Calculated properties

compound, symmetry, functional, result
InGa2P3, "Cm, No. 8", PET-MAD-S 1.6+D3(BJ) (machine-learned potential), conventional cell volume (Z = 4) 520.8 Å³
Co3PdNi3, "R3, No. 146", EAM (force field), "unit cell volume (hexagonal axes, Z = 3) 245.0 Å³"
MgRuO4, Pnc2, r2SCAN-L, unit cell volume 126.5 Å³; number of formula units Z 2; volume per atom 10.54 Å³
La2InN3, "Pnma, No. 62", DFT (r2SCAN), cell volume V (Z = 4) 392.4 Å³
lanthanum niobate (LaNbO4), "P-4m2, No. 115", DFT-PBEsol, conventional cell volume 73.93 Å³; number of formula units Z 1; volume per atom 12.32 Å³
V2CSb, "P6_3/mmc, No. 194", mBEEF, unit cell volume 105.6 Å³; number of formula units Z 2
Rb2PdH4, "P4_2/mnm, No. 136", hybrid DFT (HSE06), volume of the conventional unit cell 301.1 Å³; number of atoms in the cell 14
spinel Lu2CdSe4, -, r2SCAN+rVV10, volume of the conventional unit cell (56 atoms) 1521 Å³
B2CTe, "I-42d, No. 122", DFT (LDA), unit cell volume (16 atoms) 176.4 Å³
TaZn2, "Fd-3m, No. 227", DFT (r2SCAN), unit cell volume (Z = 8) 348.7 Å³
Pb2EuSbO6, R-3, DFT (r2SCAN), "unit-cell volume (hexagonal axes, 30 atoms) 444.9 Å³"
SrPbTiSnO6, "Pmm2, No. 25", DFT (LDA), conventional cell volume (10 atoms) 125.1 Å³
TiFe2Al, Fm-3m, DFT-PBEsol, unit cell volume 190.6 Å³; number of atoms in the cell 16
sodium indate (NaInO2), "R-3m, No. 166", AM05, "unit cell volume (hexagonal axes, 12 atoms) 150.8 Å³"
BaAl2S2Se2, Cccm, PET-OMAD-S (machine-learned potential), volume of the unit cell (28 atoms) 747.1 Å³
Hg2TeS, R-3m, DFT-PBEsol, unit cell volume (hexagonal axes) 285.0 Å³; number of formula units Z 3
Rb3GeS3, "C2/m, No. 12", r2SCAN+rVV10, cell volume V 856.8 Å³; number of formula units Z 4
L21 Ni2MnSn, -, DFT (r2SCAN), conventional cell volume (Z = 4) 218.1 Å³
Sn2Ge2SeTe3, "Cmmm, No. 65", DFT-PBEsol, unit-cell volume 436.9 Å³; number of formula units Z 2
MgCl2·2H2O, "C2/m, No. 12", r2SCAN+rVV10, volume of the conventional unit cell (18 atoms) 218.7 Å³
MnFeSi2, "P2_1, No. 4", DFT-PBEsol, volume of the conventional unit cell (Z = 2) 87.09 Å³
RbNiCrF6, "P4_2/mmc, No. 131", DFT (r2SCAN), volume of the unit cell (18 atoms) 247.3 Å³
KVHFI2, "Pmmm, No. 47", SevenNet-0 (machine-learned potential), conventional cell volume 157.0 Å³; number of formula units Z 1
Hf4Mo, "R-3m, No. 166", DFT-PBEsol, conventional cell volume (hexagonal axes) 299.5 Å³; number of atoms in the cell 15
HgCd3GeTe6, "P2_1, No. 4", hybrid DFT (HSE06), conventional cell volume (Z = 2) 776.2 Å³
RuSi2O6, P42/mnm, DFT (r2SCAN), cell volume (18 atoms) 156.8 Å³
NaIr2, "Fd-3m, No. 227", PET-MAD-S 1.6 (machine-learned potential), volume of the unit cell 404.3 Å³; number of atoms in the cell 24
MgGa2, P6/mmm, hybrid DFT (HSE06), volume of the unit cell (3 atoms) 55.84 Å³; volume per atom 18.61 Å³
Mg2AgB3, Cmcm, DFT (r2SCAN), unit-cell volume 279.1 Å³; number of formula units Z 4
Hf4FeSi, "P4/mcc, No. 124", DFT (r2SCAN), unit cell volume 221.4 Å³; number of formula units Z 2; volume per atom 18.45 Å³
CdGaAsO, "P2_1/c, No. 14", r2SCAN+rVV10, volume of the conventional unit cell (16 atoms) 299.2 Å³; volume per atom 18.70 Å³
cubic cuprous selenide, -, DFT (r2SCAN), unit-cell volume (12 atoms) 192.6 Å³